DFT results

With r2SCAN meta-GGA, we obtain for Co$_2$ZnC (R3m) an interband ε2 (0.5 eV) of 35, an interband ε2 (0.75 eV) of 48, an interband ε2 (1 eV) of 39, an interband ε2 (1.25 eV) of 27, an interband ε2 (1.5 eV) of 18 and an interband ε2 (2 eV) of 16.
Calculations on Sr$_5$La$_6$Nb$_4$O$_{24}$ (C2/c) with r2SCAN meta-GGA yield an electrons per atom (filled shells, O 2p) of 4.9 and a band centre from the valence band top (filled shells, O 2p) of -1.67 eV.